DFT results

We ran PET-OMat-S (machine-learned potential) on CaGeSe2 (No. 227) and found that its shear modulus (VRH average) is 33.56 GPa, its Young's modulus (Voigt–Reuss–Hill average) is 83.04 GPa, its C11 is 123.6 GPa, its C12 is 17.19 GPa, its C44 is 24.44 GPa and its VRH Poisson's ratio is 0.237.